{"compound": "Be2P", "space_group": "Fm-3m", "method": "DFT (r2SCAN)", "formation energy from the elements [eV/atom]": 0.21}